We ran r2SCAN+D4 on rock-salt KI and found that its volume of the unit cell (8 atoms) is 351.0 Å³ and its volume per atom is 43.88 Å³.